[r2SCAN] CrB-type NiB: energy of the highest-frequency phonon mode = 100 meV